DFT results

NbKS2 (P-6m2); HSE06; computed minimum direct band gap 1.57 eV
LiK7S4 (P-43m); PBEsol; enthalpy of formation -1.04 eV per atom
WRbF6 (R-3m); PBE; enthalpy of formation -2.73 eV per atom [experimental value: WRbF6 (phase not stated): formation enthalpy -2236 kJ/mol (single crystal)]
NaTiO5As (Cc); r2SCAN; magnetic moment per atom 0.00 μB per atom
Be2FeP2O8 (C2); r2SCAN+U; density 3.21 g/cm3; signed distance to the hull of all other phases (positive above) 31 meV atom⁻¹
B3N2As (I-4m2), (001) biaxial strain, ε = +0.8%; GFN1-xTB (tight binding); total energy per atom referenced to zero strain 1.845 meV atom⁻¹; average in-plane stress (tensile positive) 4.417 GPa
Al5Ni2Lu (Immm); PBE; V/N 16.1 A^3/atom
InRhMn2 (I4/mmm); r2SCAN; maximum local magnetic moment 3.96 μB; magnetization 0.00 T; abs(P(E_F)) 0.0 %; energy change from FM to the most stable non-FM ordering -13.8 meV per magnetic atom
PdCs2F5 (P4/mmm); r2SCAN; highest Γ-point phonon frequency without LO–TO splitting 526 cm⁻¹
layered perovskite Nb2Sr2O7 (Cmc21); SCAN; m_h* (harmonic average over directions) 1.917 m0
MoWTe4 (Pmn21), 2D sheet, 3-layer; PBE+D3(BJ); cleavage energy E_cl 0.60 J/m^2
Hg2La (P6/mmm); r2SCAN; density 11.26 g/cm3; signed distance to the hull of all other phases (positive above) -23 meV atom⁻¹; atomisation energy per atom 2.20 eV per atom; electronic density of states at the Fermi level N(E_F) 0.70 per eV per atom